MnFe4Ge6 [C2], (31-1) surface by r2SCAN → γ_surf 1.2 J/m2
monoclinic calcium manganese nitride (Ca₃Mn₂N₄) [No. 12], AFM, alternating (010) planes by PBEsol → D(E) averaged from about 0.4 eV below to about 0.4 eV above E_F 0.502 states/eV per atom, largest on-site spin moment 0.679 Bohr magnetons, energy difference ΔE with respect to the ferromagnetically initialised state -1.11 meV per Mn atom
β-moly disilicide, holes by HSE06 + SOC → (S²σ/τ)_max at T = 300 K 8.7 ×10¹⁰ W/(m K² s), (S²σ/τ)_max at T = 600 K 25 ×10¹⁰ W/(m K² s), (S²σ/τ)_max at T = 900 K 49 ×10¹⁰ W/(m K² s)
monoclinic rhenium(III) iodide [No. 11], Se atom occupying an I lattice site (Se_I), 2e site (0.46, 0.25, 0.56) by r²SCAN+rVV10 with HSE06 band edges → zero-phonon line for hole capture in charge state -1 0.94 eV, reorganisation energy λ for hole capture by a centre of charge -1 0.06 eV, vertical emission energy for radiative hole capture by the -1 state 0.88 eV, full width at half maximum of the emission band at 300 K for hole capture at charge -1 0.13 eV
C20H12FeN8Pd [P-1] by r²SCAN + SOC → thermopower of the undoped material at 900 K assuming DOS-proportional scattering 829 μV/K
tetragonal titanium palladium aluminum antimonide (Ti₂Pd₂AlSb) [No. 122], N atom occupying a Sb lattice site (N_Sb), growth conditions giving the lowest defect formation energy by r²SCAN with HSE06 band edges (remark: further charges may be stable) → energy of defect formation with the Fermi level at the gap centre 5.87 eV
cubic rubidium protactinium niobium sulfide (Rb₂PaNbS₆) [No. 225] by HSEsol → theoretical electronic band gap 0.5 eV
rhombohedral Te₂As₂S [No. 166], nanosheet, thickness 1 layer by HSE06+D3 → cleaving energy 0.3 J/m2